Calculated properties

cubic Sb3S2Cl5 [I-43m, cubic]; DFT (r2SCAN); atomic volume: 24 Å3/atom
YTl2O [P4/nmm]; r2SCAN+rVV10, from the Fermi surface; mean plasma frequency: 5.68 eV
tetragonal GaBAs2 [P-4m2, tetragonal], (001) in-plane biaxial strain of +1.2%; DFT (r2SCAN); computed smallest direct gap: 0.913 eV
tetragonal SrCa2NSb [P4/mmm, tetragonal]; LAK; atomic volume: 25 Å3/atom
rhombohedral YbOCl [R-3m, rhombohedral]; DFT (r2SCAN); density: 6.54 g/cm³; energy above the convex hull of competing phases: -101 meV atom⁻¹; atomization energy per atom: 5.12 eV/atom
tetragonal RbSrBi [P4/nmm, tetragonal]; PBEsol, quasi-harmonic to first order; PBEsol coefficient of linear thermal expansion (CLTE) at 300 K, averaged over the three axes: 21.7 ppm/°C; average Grüneisen parameter at 300 K (PBEsol): 1.28; PBEsol temperature derivative of pressure at constant volume at 300 K: 1.10 MPa/K
beta-ZnC2O4; the Bethe-Salpeter equation (on r2SCAN's bands, from G0W0's gap); computed first bright exciton energy (based on the G0W0 gap): 5.08 eV
A15 Ta3Au; PET-MAD-S 1.6 (machine-learned potential); frequency of the lowest Γ-point optical mode (negative values denote imaginary frequencies): 55.53 1/cm
β-BaZn2As2 [I4/mmm]; DFT (r2SCAN); negative of the ratio of the real to the imaginary part of the permittivity at 532 nm: 0.00; spectral reflectance at 532 nm: 41 %; visible light transmittance of a film 10 nm thick: 40 %; polarised reflectance contrast ΔR at 532 nm: 5 points
tetragonal Zr2Ag [I4/mmm, tetragonal]; DFT (r2SCAN); computed Eg: 0.0 eV
tetragonal PbHg3Te4 [I-42m, tetragonal]; hybrid DFT (HSE06); computed Eg^dir: 1.46 eV
MoO3-II; r2SCAN+rVV10; shear elastic modulus: 49 GPa; Young's modulus E: 116 GPa